Simulation summary

## Ca2LaTaO6 in R-3
r²SCAN results
E_hull: 89 meV/atom
cohesive energy (E_coh): 6.67 eV atom⁻¹
ρ_calc: 5.70 g/cc
formation enthalpy with spin-orbit coupling: -3.357 eV atom⁻¹